Calculated properties

Ti(TeO3)2 (P21) by r2SCAN+rVV10 → mass per unit volume 5.28 g/cm³, ΔE vs. competing phases 28 meV per atom, cohesive energy of the solid 4.87 eV atom⁻¹